Calculated properties

Compound; Space group; Theory; Result
WOs; P-6m2; DFT-r2SCAN; "unit-cell volume (Z = 1) 29.90 Å³; volume per atom 14.95 Å³"
CaBiS3; C2/m; HISS+SOC; "cell volume V 545.7 Å³; number of formula units Z 4"
PdCd2Ga; P63/mmc; DFT-r2SCAN; "cell volume 147.8 Å³; number of formula units Z 2"
TaV3Ni4; Pmm2; DFT-r2SCAN; "conventional cell volume 99.78 Å³; number of atoms in the cell 8"
PdNiSb; F-43m; DFT-r2SCAN; unit cell volume (Z = 4) 205.0 Å³
MnNiCl4; Cmmm; DFT-PBE; unit cell volume (Z = 2) 248.8 Å³
Pd6Au5Al; Immm; DFT-PBEsol; unit cell volume (24 atoms) 371.8 Å³
Co2VSi3; P-4m2; DFT-PBEsol; "unit-cell volume 76.72 Å³; number of formula units Z 1"
Y2MgSe4 spinel; -; MACE-MPA-0 (machine-learned potential); "unit-cell volume (Z = 8) 1612 Å³; volume per atom 28.79 Å³"
Ba3MoOSe4; P-1; DFT-r2SCAN; volume of the unit cell (Z = 8) 2220 Å³
Ta4W; I4/m; EAM (force field); unit cell volume (Z = 2) 175.1 Å³
CsNi2P2; I4/mmm; r2SCAN+rVV10; "unit-cell volume 204.9 Å³; number of formula units Z 2"
Mg2SnGeN4; Pmn2_1; DFT (LDA); "cell volume V 199.0 Å³; number of formula units Z 2"
TaPd; P4/nmm; DFT-PBEsol; "unit cell volume 64.45 Å³; number of atoms in the cell 4"
Ga3AlAs2Sb2; Cm; DFT-r2SCAN; "unit cell volume 415.2 Å³; number of formula units Z 2; volume per atom 25.95 Å³"
CaBe2Ge2; P4/nmm; PET-MAD-S 1.6 (machine-learned potential); "volume of the unit cell 158.4 Å³; number of atoms in the cell 10"